- Ba2CaFeO6 in Fm-3m: HSE06 magnetic moment 4.0 μB/formula unit
- TiZr2HfO8 in P-1, #2: r2SCAN total spin moment 0.00 μB/formula unit
- ScSiTe in P-3m1, #164: r2SCAN total spin moment 0.00 μB/formula unit
- half-Heusler lithium zinc arsenide: r2SCAN net magnetisation per formula unit 0.00 μ_B
- α-As2Te3 in C2/m: r²SCAN+rVV10 total magnetic moment 0.00 μB per formula unit
- Mg2AgK3F9 in C2/m, #12: r2SCAN net moment 0.00 μB/formula unit
- Rb2CuTaS4 in Fddd: r²SCAN+rVV10 magnetic moment 0.00 μB/formula unit
- SiVN2F2 in Pm, #6: HSE03 (remark: another spin order may be lower) net moment per formula unit 1.00 μB
- WCrN2 in R3m, #160: BEEF-vdW (remark: not the ground state) magnetic moment 2.56 μB per formula unit
- Rb3CdCr2Cl9 in P-3m1: r²SCAN+U+rVV10 total magnetic moment 8.00 μB per formula unit
- lutetium oxide fluoride in P4_2/mmc, #131: r²SCAN+rVV10 net moment per formula unit 0.00 μB
- Fe2ThSi2 in I4/mmm, #139: r2SCAN magnetic moment 0.00 μB per formula unit
- LiZn2CoMn2O8 in P212121: r²SCAN+U net moment 0.00 μB/formula unit
- AsFeNi2O6 in R3, #146: r2SCAN (remark: other calculations of this phase find no net moment) total magnetic moment per formula unit 5.0 μB
- BaSc15Te16 in P-3m1: r²SCAN+rVV10 net magnetic moment 0.00 μB per formula unit
- CdLu2Te4 in Fd-3m, #227: r²SCAN+rVV10 net magnetic moment 0.00 μB per formula unit
- Au7V in Fm-3m, #225: r²SCAN+rVV10 net magnetisation per formula unit 3.43 μ_B
- Ga7Zn18Mg8Li7O40 in P1, #1: r2SCAN magnetic moment 0.00 μB/formula unit
- niobium oxydiiodide in C2, #5: rev-vdW-DF2 total spin moment 0.00 μB per formula unit
- Ca3SnSe4 in Pm-3m: r²SCAN+rVV10 net moment 0.00 μB/formula unit
- Mg2BeN2 in Ibam: r2SCAN total magnetic moment 0.00 μB per formula unit
- AlFeF5 in C2/c, #15: r²SCAN+U net magnetic moment 0.00 μB/formula unit
- Sn4EuCa in P2/m, #10: vdW-DF-cx+U (remark: another spin order may be lower) net moment 7.02 μB/formula unit
- RbTiTaO5 in Pnma: HSE06 total magnetic moment 0.00 μB per formula unit
- Ni4GdP2 in P4_2/mnm, #136: r²SCAN+rVV10 net magnetic moment 0.00 μB/formula unit
- CaAu3HgBi in R3m: r2SCAN total magnetic moment per formula unit 0.00 μB
- Fe11CrY in Imm2, #44: PBE magnetic moment 20.07 μB/formula unit
- HoOBr in P4/ncc: r²SCAN+rVV10 (remark: 4f moments left out) total magnetic moment 0.00 μB per formula unit
- BeMg12S13 in R3, #146: r²SCANh magnetic moment 0.00 μB/formula unit
- Sn2TeI2 in R-3m: HSE06+D3 net magnetic moment 0.00 μB/formula unit
- Pt2CoFe in P4/mmm, #123: PBEsol net moment per formula unit 5.50 μB
- CoPd3 in R-3m: r2SCAN magnetic moment per formula unit 3.01 μB